DFT results

compound  space group  case  method  phonon contribution to the thermal conductivity along c at 300 K (Peierls–Boltzmann equation, GGA-PBEsol) [W m-1 K-1]  experimental value
MgRh2TiO6  R3  temperature: 300  PBEsol  17.80  -
chalcopyrite CuGaTe2  I-42d, No. 122  temperature: 300  PBEsol  12.91  thermal conductivity 0.064 W/(cm K) (chalcopyrite)